Calculated properties

## Sc6Y2CN in Fm-3m
r2SCAN meta-GGA results
cell volume V (Z = 4): 824.2 Å³

## K2TaNbO6 in P4/mmm
DFT (PBE) results
unit-cell volume (10 atoms): 130.8 Å³
volume per atom: 13.08 Å³

## WVC2 in P3m1
DFT (PBE) results
unit cell volume: 146.2 Å³
number of atoms in the cell: 12

## CuGaSSe in P3m1
r2SCAN meta-GGA results
cell volume V: 82.10 Å³
number of formula units Z: 1

## Hg7Cd24TaTe32 in P-42m
r²SCAN+rVV10 results
volume of the conventional unit cell (64 atoms): 2225 Å³

## antifluorite Mg2C
r²SCAN+D4 results
cell volume V: 158.3 Å³
number of atoms in the cell: 12
volume per atom: 13.19 Å³

## YTaBi2O8 in Cmmm
DFT (PBEsol) results
conventional cell volume (24 atoms): 340.4 Å³

## Cu2InSi in P21/m
r2SCAN meta-GGA results
volume of the unit cell (8 atoms): 125.3 Å³
volume per atom: 15.66 Å³

## TaNiS5 in Cmcm
r²SCAN+rVV10 results
unit cell volume (28 atoms): 518.0 Å³

## ZnY2ScN in P4/mmm
r2SCAN meta-GGA results
volume of the conventional unit cell (Z = 1): 100.3 Å³
volume per atom: 20.06 Å³

## C30H38O6 in P-1
r²SCAN+rVV10 results
unit cell volume: 638.6 Å³
number of formula units Z: 1

## Ca2ZrTaO6 in P4/mmm
r2SCAN meta-GGA results
volume of the conventional unit cell (Z = 1): 133.4 Å³

## B19 TiPd in Pmma
HISS results
cell volume (4 atoms): 61.25 Å³

## In3P2As in I-4m2
r2SCAN meta-GGA results
volume of the conventional unit cell: 319.6 Å³
number of atoms in the cell: 12

## ZrIrCuZn in I-4m2
PET-OMat-S (machine-learned potential) results
conventional cell volume (8 atoms): 124.6 Å³
volume per atom: 15.57 Å³

## Ba2ScRh3 in Immm
r2SCAN meta-GGA results
cell volume: 303.4 Å³
number of atoms in the cell: 12

## orpiment (As2S3)
rVV10 results
conventional cell volume (20 atoms): 479.5 Å³

## SnSi4CGe4 in Imm2
PET-OMAD-S (machine-learned potential) results
unit cell volume (Z = 2): 397.7 Å³

## Hf2PdAl3 in R-3m
SCAN results
unit cell volume (hexagonal axes, Z = 3): 298.5 Å³

## Li3BiO4 in I-43m
SevenNet-0 (machine-learned potential) results
volume of the conventional unit cell: 688.2 Å³
number of formula units Z: 8

## Sb3AsTe2 in P3m1
r²SCAN+D4 results
volume of the conventional unit cell: 545.2 Å³
number of atoms in the cell: 18

## Ca2AgAuAs2 in P-6m2
r2SCAN meta-GGA results
conventional cell volume (Z = 1): 134.5 Å³

## PbGa2Te4 in Cccm
r²SCAN+rVV10 results
volume of the conventional unit cell (28 atoms): 889.6 Å³

## WSe3Br6 in P-1
r²SCAN+rVV10 results
unit cell volume: 597.0 Å³
number of atoms in the cell: 20

## FeCo4Ni2Pd in Pm
PET-OMat-S (machine-learned potential) results
cell volume V (8 atoms): 92.74 Å³

## Lu2PbI2 in R-3m
optB88-vdW results
unit cell volume (hexagonal axes): 519.6 Å³
number of formula units Z: 3

## Cs2Li2HfO4 in Cmce
HSE06 hybrid DFT results
cell volume: 1415 Å³
number of atoms in the cell: 72

## La2Zr3N6 in C2/m
r2SCAN meta-GGA results
unit-cell volume: 338.8 Å³
number of atoms in the cell: 22

## ZnAl2Se4 in Pmm2
r2SCAN meta-GGA results
unit cell volume: 170.6 Å³
number of atoms in the cell: 7
volume per atom: 24.37 Å³

## Cu2Se3 in Cmcm
r²SCAN+rVV10 results
volume of the conventional unit cell: 425.6 Å³
number of formula units Z: 4

## InAlS3 in R3c
r2SCAN meta-GGA results
volume of the conventional unit cell (hexagonal axes): 585.9 Å³
number of atoms in the cell: 30
volume per atom: 19.53 Å³

## Tl2AgMnBr6 in R-3
r²SCAN+U+rVV10 results
volume of the conventional unit cell (hexagonal axes, 30 atoms): 867.3 Å³